Computed values

Formula & Symmetry & System & Method & Remark & Result \\
\hline
rhombohedral UY6O12 & #148 & electrons as charge carriers & r2SCAN + SOC & The electrons are so heavy that they may hop rather than move in bands, which the calculation assumes & 900 K Seebeck coefficient when doped to 1e+18 carriers per cubic centimeter -763 μV/K; 900 K Seebeck coefficient when doped to 1e+19 carriers per cubic centimeter -566 μV/K; 900 K Seebeck coefficient when doped to 1e+20 carriers per cubic centimeter -367 μV/K; 900 K Seebeck coefficient when doped to 1e+21 carriers per cubic centimeter -157 μV/K \\
RbNaRuO4 & Pnna & - & r2SCAN & - & first-stage gravimetric O2 release capacity 2.0 % \\
PdIn6Bi2 & P-62m & - & r2SCAN+rVV10 & - & DOS at E_F with SOC 0.37 per eV per atom \\
Mg15Bi & P-6m2 & - & r2SCAN & - & cell length a 6.393 Å; c 10.33 Å \\